Crystal; Space group; Case; Method; Remark; Result
hexagonal Dy3AgGeS7; P63; excess electron self-trapped as a small polaron; DFT-r2SCAN; -; "energy gain upon self-trapping 0.19 eV; E_c − E_t 0.77 eV; strain energy of the distorted lattice 0.58 eV"
triclinic Tl2(IO3)3; P-1; excess electron self-trapped as a small polaron; DFT-r2SCAN; -; "energy gain upon self-trapping 0.70 eV; E_c − E_t 1.59 eV; strain energy of the distorted lattice 0.89 eV"
alpha-GeTe; R3m; self-trapped electron; r²SCAN+rVV10; no self-trapped carrier was found; energy gain upon self-trapping 0.00 eV
monoclinic ZnP2S6; C2/c; excess electron self-trapped as a small polaron; DFT-r2SCAN; -; "energy gain upon self-trapping 0.64 eV; E_c − E_t 1.80 eV; strain energy of the distorted lattice 1.16 eV; hopping activation energy E_a 0.14 eV"
monoclinic Hg2P2Se6; C2/c; excess electron self-trapped as a small polaron; r²SCAN+rVV10; no self-trapped carrier was found; energy gain upon self-trapping 0.00 eV
monoclinic zinc diarsenide; -; self-trapped hole polaron; DFT-r2SCAN; no self-trapped carrier was found; energy gain upon self-trapping 0.00 eV
orthorhombic silicon disulfide; Ibam; self-trapped hole polaron; r²SCAN+rVV10; no self-trapped carrier was found; energy gain upon self-trapping 0.00 eV
trigonal barium metatantalate; P-31m; excess electron self-trapped as a small polaron; DFT-r2SCAN; -; "energy gain upon self-trapping 0.99 eV; E_c − E_t 2.41 eV; strain energy of the distorted lattice 1.42 eV; hopping activation energy E_a 0.21 eV"
orthorhombic Mg8B5N10I; Imma; excess electron self-trapped as a small polaron; DFT-r2SCAN; no self-trapped carrier was found; energy gain upon self-trapping 0.00 eV
monoclinic Cd2ZnTe3; Cc; excess electron self-trapped as a small polaron; r²SCAN+rVV10; no self-trapped carrier was found; energy gain upon self-trapping 0.00 eV
monoclinic Cu3Ga3Te4Se2; C2; self-trapped hole polaron; r²SCAN+rVV10; no self-trapped carrier was found; energy gain upon self-trapping 0.00 eV
orthorhombic calcium titanate; Pnma; excess electron self-trapped as a small polaron; DFT-r2SCAN; "By its imaginary polar vibration the perfect crystal would distort at 0 K, and these numbers are for the undistorted form; no self-trapped carrier was found"; energy gain upon self-trapping 0.00 eV
Rb2K2OI2; I4/mmm; self-trapped electron; r²SCAN+rVV10; no self-trapped carrier was found; energy gain upon self-trapping 0.00 eV
Sr2B5O9(OH)·H2O; P1; self-trapped hole; DFT-r2SCAN; -; "energy gain upon self-trapping 1.16 eV; level position above the VBM 2.70 eV; strain energy of the distorted lattice 1.54 eV"
YCuTeS; P21/c; self-trapped hole; DFT-r2SCAN; no self-trapped carrier was found; energy gain upon self-trapping 0.00 eV
monoclinic Ba4Ga2O7; P21/c; excess electron self-trapped as a small polaron; DFT-r2SCAN; -; "energy gain upon self-trapping 0.53 eV; E_c − E_t 2.49 eV; strain energy of the distorted lattice 1.96 eV; hopping activation energy E_a 0.53 eV"
rhombohedral P2TeS6; R3; self-trapped hole polaron; r²SCAN+rVV10; no self-trapped carrier was found; energy gain upon self-trapping 0.00 eV
hexagonal La3CoWO6S3; P63/m; self-trapped hole polaron; DFT-r2SCAN; -; "energy gain upon self-trapping 0.32 eV; level position above the VBM 0.72 eV; strain energy of the distorted lattice 0.40 eV; hopping activation energy E_a 0.08 eV"
monoclinic Na2BeB2O5; C2/c; self-trapped hole polaron; DFT-r2SCAN; -; "energy gain upon self-trapping 1.08 eV; level position above the VBM 2.92 eV; strain energy of the distorted lattice 1.84 eV"
ZnSc2O4 spinel; -; excess electron self-trapped as a small polaron; DFT-r2SCAN; no self-trapped carrier was found; energy gain upon self-trapping 0.00 eV
HgCdS2; Pna21; self-trapped hole; r²SCAN+rVV10; no self-trapped carrier was found; energy gain upon self-trapping 0.00 eV
monoclinic palladium selenate; C2/c; self-trapped hole polaron; DFT-r2SCAN; -; energy gain upon self-trapping 0.07 eV
ScWN3; R3c; self-trapped hole; DFT-r2SCAN; no self-trapped carrier was found; energy gain upon self-trapping 0.00 eV
Li4WO5; P-1; self-trapped hole; DFT-r2SCAN; -; "energy gain upon self-trapping 0.96 eV; level position above the VBM 2.56 eV; strain energy of the distorted lattice 1.60 eV; hopping activation energy E_a 0.50 eV"